Computed values

* monoclinic ZnSiO3 pyroxene, (1 1 0) facet, O-terminated, with Zn beneath, from the bulk band edges: DFT-HSE06 surface IP 9.22 eV
* wurtzite-derived Mg2SbN3, (1 0 0) facet: DFT-r2SCAN surface IP 5.06 eV
* MnTiVSe2S2 (space group Cm), (0 0 1) facet, Se-terminated, with V beneath, from the bulk band edges: DFT-r2SCAN surface IP 5.53 eV
* ordered GaP0.6As0.4 (space group Imm2), (1 0 0) facet, film thickness 3.9 Å: HISS surface IP 6.19 eV
* Cs4RbCuSb2 (space group R-3m), (10-10) surface, 9.1 Å film: r2SCAN+rVV10 surface IP 1.51 eV
* YCuHfS4 (space group Imma), (1 1 0) facet, terminated by half a layer of Cu, with YHfS4 beneath, from the bulk band edges: DFT-r2SCAN surface IP 5.05 eV
* scheelite-type YVO4 (space group I4_1/a), (1 1 2) facet, O-terminated, with O beneath, from the bulk band edges: DFT-HSE06 surface IP 8.35 eV
* MgCuP (space group P6_3mc), (11-20) facet, film thickness 3.9 Å: HSE12s surface IP 4.47 eV